With r2SCAN+rVV10, we obtain for cubic ordered CsSr0.25Ca0.75Br3 (Im-3m) an electron density of states mass of 0.35 m_e, an effective density of conduction states at 300 K of 5.3e+18 per cm³, a distance to the next conduction band of 0.20 eV, a hole mass of 2.1 m_e, a hole density of states mass of 7.4 m_e and an effective density of valence states at 300 K of 5e+20 per cm³.